Formula; Space group; Functional; Result
PdCuSe₂; P1̄; r2SCAN; "mean Bader basin volume (Cu) 13.0 Å³; mean Bader basin volume (Pd) 20.0 Å³; mean Bader basin volume (Se) 25.2 Å³"
Mg4PtGa3; Pmm2; r2SCAN; "mean Bader basin volume (Mg) 6.7 Å³; mean Bader basin volume (Pt) 33.8 Å³; mean Bader basin volume (Ga) 28.8 Å³"
Zr₂Na₅F₁₃; C2/m; r2SCAN; "mean Bader basin volume (Na) 8.3 Å³; mean Bader basin volume (Zr) 9.7 Å³; mean Bader basin volume (F) 15.4 Å³"
InCu₄La; F4̄3m; r2SCAN; "mean Bader basin volume (La) 19.8 Å³; mean Bader basin volume (Cu) 14.7 Å³; mean Bader basin volume (In) 21.3 Å³"